Calculated properties

According to r²SCAN with HSE06 band edges, a Ba_K center in K₂Zn(H₂P₂O₇)₂·2H₂O (P1̄, No. 2) has a number of unpaired spins in charge state +1 of 0.00, a number of unpaired spins in charge state 0 of 1 and a number of unpaired spins in charge state -1 of 0.00.
According to r²SCAN with HSE06 band edges, a N_O center in YBi(PO₄)₂ (I4̄m2, No. 119) (8i site at (0.17, 0, 0.66)) has a trap level Et − Ev (+1/0) of 1.01 eV, a trap depth Ec − Et (+1/0) of 5.23 eV, a trap level Et − Ev (0/−1) of 1.84 eV and a trap depth Ec − Et (0/−1) of 4.41 eV.